Simulation summary

BaZn(SO4)2 (space group P-3); r²SCAN; molar heat capacity at constant volume at 50 K: 48 J/(mol K); molar heat capacity at constant volume at 100 K: 104 J/(mol K); molar heat capacity at constant volume at 200 K: 162 J/(mol K); molar heat capacity at constant volume at 298 K: 199 J/(mol K); molar heat capacity at constant volume at 600 K: 258 J/(mol K); molar heat capacity at constant volume at 1000 K: 282 J/(mol K)
InAsS (space group P21/m); GGA-PBEsol; min. optical phonon freq. at Γ (imag. as negative): 27.06 cm⁻¹; coefficient of linear expansion at room temperature averaged over the three principal axes: 17.54 ×10⁻⁶ K⁻¹; macroscopic Grüneisen parameter at room temperature: 1.732; molar heat capacity at constant pressure and 300 K: 72.93 J/(mol K); entropy (298.15 K): 110.61 J/(mol K)
NiMnFeS4 (space group Imma); r2SCAN, quasi-harmonic to first order, at constant pressure, with the electrons' part, if any; Cp(300 K) from r2SCAN: 161.0 J/(mol K)
VCr5Ge2 (space group P-4m2); r²SCAN; cohesive energy per atom: 3.76 eV/atom; density of states at the Fermi energy: 0.67 per eV per atom; unrenormalised electronic heat capacity coefficient: 12.64 mJ/(mol K²); mass per unit volume: 7.89 g/cm3
BaPdP (space group P63/mmc); PET-OMAD-S (machine-learned potential); min. optical phonon freq. at Γ (imag. as negative): 65.28 cm⁻¹; coefficient of linear expansion at room temperature averaged over the three principal axes: 19.90 ×10⁻⁶ K⁻¹; α⊥c(300 K): -7.980 ×10⁻⁶ K⁻¹; αc at room temperature: 75.67 ×10⁻⁶ K⁻¹; macroscopic Grüneisen parameter at room temperature: 2.553; molar heat capacity at constant pressure and 300 K: 74.64 J/(mol K)
YMnAu4 (space group P4/mmm); r²SCAN; energy above the ground-state hull: 55 meV atom⁻¹; cohesive energy per atom: 4.07 eV/atom; density of states at the Fermi energy: 0.30 per eV per atom; unrenormalised electronic heat capacity coefficient: 4.32 mJ/(mol K²); mass per unit volume: 13.61 g/cm3; formation energy per atom including spin-orbit coupling: -0.574 eV/atom
HfTiTaFe (space group Fmmm); PBEsol+DMFT; γ: 19.488 mJ/(mol K²)
Hf3TiN (space group Pm-3m); r²SCAN; energy above the ground-state hull: 101 meV atom⁻¹; cohesive energy per atom: 6.48 eV/atom; density of states at the Fermi energy: 0.56 per eV per atom; unrenormalised electronic heat capacity coefficient: 6.65 mJ/(mol K²); mass per unit volume: 11.32 g/cm3; formation energy per atom including spin-orbit coupling: -0.777 eV/atom